First-principles data

Within LDA, In4SbN3 in P-43m, no. 215 is found to have a unit cell volume of 149.4 Å³ and a number of formula units Z of 1.